With DFT (r2SCAN), we obtain for Ag3CuO6Rh2 (space group C2/m, no. 12) a nearest neighbours (Cu–O) of 2.02 Å, a nearest neighbours (Rh–O) of 2.03 Å and a nearest neighbours (Ag–O) of 2.09 Å.

With DFT (r2SCAN), we obtain for IrPt3Sb4Sr2 (space group P-4m2, no. 115) a nearest neighbours (Pt–Sb) of 2.65 Å, a nearest neighbours (Ir–Sb) of 2.68 Å and a nearest neighbours (Sr–Ir) of 3.47 Å.

Calculations on S5Tl2Zr2 (space group C2/c, no. 15) with r2SCAN+rVV10 yield a nearest neighbours (Zr–S) of 2.42 Å and a nearest neighbours (Tl–S) of 3.03 Å.

Calculations on As2Zr (space group Pnma, no. 62) with DFT (r2SCAN) yield a nearest neighbours (As–As) of 2.57 Å and a nearest neighbours (Zr–As) of 2.79 Å.

Calculations on Bi6O16P2Zr (space group C2, no. 5) with DFT (r2SCAN) yield a nearest neighbours (P–O) of 1.51 Å, a nearest neighbours (Zr–O) of 2.02 Å and a nearest neighbours (Bi–O) of 2.18 Å.

Calculations on SrRh2O6 (space group P-31m) with DFT (r2SCAN) yield a nearest neighbours (Rh–O) of 1.95 Å and a nearest neighbours (Sr–O) of 2.52 Å.

With r2SCAN+U, we obtain for Cs2F6MnNa (space group I4/mmm, no. 139) a nearest neighbours (Mn–F) of 1.88 Å, a nearest neighbours (Na–F) of 2.31 Å and a nearest neighbours (Cs–F) of 3.06 Å.

Calculations on O7OsSm3 (space group Cmcm, no. 63) with DFT (r2SCAN) yield a nearest neighbours (Os–O) of 1.95 Å and a nearest neighbours (Sm–O) of 2.27 Å.

With DFT (r2SCAN), we obtain for Sr2In6Sn (space group P-3m1) a nearest neighbours (In–In) of 3.02 Å, a nearest neighbours (In–Sn) of 3.05 Å and a nearest neighbours (Sr–In) of 3.61 Å.

Calculations on MoIrPt (space group Imm2) with DFT (r2SCAN) yield a nearest neighbours (Mo–Ir) of 2.71 Å and a nearest neighbours (Ir–Pt) of 2.73 Å.

Calculations on ordered Mg0.5Zn0.5Te (space group Cm, no. 8) with r2SCAN+rVV10 yield a nearest neighbours (Zn–Te) of 2.63 Å and a nearest neighbours (Mg–Te) of 2.75 Å.

Calculations on Pd12In3Al (space group P4/mmm) with DFT (r2SCAN) yield a nearest neighbours (Pd–Al) of 2.71 Å, a nearest neighbours (Pd–Pd) of 2.71 Å and a nearest neighbours (Pd–In) of 2.82 Å.